Calculated properties

MoCo5RhGa in Pmmm was studied in DFT (LDA) (remark: doubtful: it includes the strain energy of another functional's geometry), where its ΔE_mix vs. P4/mmm MoRh6Ga and P4/mmm MoCo6Ga equals 54.93 meV/atom.